Zn2HfO4 in Pbam, orthorhombic by r²SCAN+rVV10 -> orientationally averaged effective hole mass (harmonic average) 1.387 m_e
InGa3Se3S in Pm, sheet, 1 layer by r²SCAN+D3(BJ) (remark: doubtful) -> orientationally averaged effective hole mass (harmonic average) 6.146 m_e
Na2BaSrBi2 in P-4m2, tetragonal by r²SCAN+D3(BJ) -> orientationally averaged effective hole mass (harmonic average) 1.034 m_e
Li2RaSnSe4 in I-42m, tetragonal by GGA-PBEsol -> orientationally averaged effective hole mass (harmonic average) 0.725 m_e, G_VRH 16.20 GPa, polycrystalline Young's modulus (Hill) 41.92 GPa, elastic tensor component C11 59.78 GPa, elastic tensor component C12 29.22 GPa, elastic tensor component C13 22.78 GPa
TlVF8 in Amm2, +2% uniaxial strain along [001] by HSE (remark: doubtful) -> orientationally averaged effective hole mass (harmonic average) 0.843 m_e
HfSn2C3 in P3m1, trigonal by rev-vdW-DF2 -> orientationally averaged effective hole mass (harmonic average) 0.497 m_e
Kr in Fm-3m by GGA-PBEsol (remark: doubtful) -> orientationally averaged effective hole mass (harmonic average) 2.847 m_e
C34H44 in P-1, triclinic by rVV10 (remark: doubtful: the cell isn't fully relaxed) -> orientationally averaged effective hole mass (harmonic average) 6.800 m_e
Ba3Sc2Bi4 in C2/m, monoclinic by GGA-PBEsol (remark: doubtful: the gap is so narrow that the bands may be inverted) -> orientationally averaged effective hole mass (harmonic average) 0.405 m_e
Rb2KNbO4 in I-42m by vdW-DF2 -> orientationally averaged effective hole mass (harmonic average) 3.381 m_e
MgZnNa2F6 in Fm-3m, cubic by vdW-DF3-opt1 (remark: doubtful) -> orientationally averaged effective hole mass (harmonic average) 4.798 m_e
K2CaBr4 in I4/mmm by LAK -> orientationally averaged effective hole mass (harmonic average) 1.857 m_e
NaAlS2 in P-3m1, trigonal by PBEsol+D3(BJ) -> orientationally averaged effective hole mass (harmonic average) 0.800 m_e, G_VRH 45.78 GPa, polycrystalline Young's modulus (Hill) 112.1 GPa, elastic tensor component C11 151.0 GPa, elastic tensor component C12 43.40 GPa
Ag2NaLiZn2Se4 in C222, orthorhombic by optB88-vdW -> orientationally averaged effective hole mass (harmonic average) 0.786 m_e
Ga2Al4Sb3As3 in Pmm2, orthorhombic by revTPSS -> orientationally averaged effective hole mass (harmonic average) 0.166 m_e
Rb4TeSeS4 in Cm by WC -> orientationally averaged effective hole mass (harmonic average) 2.630 m_e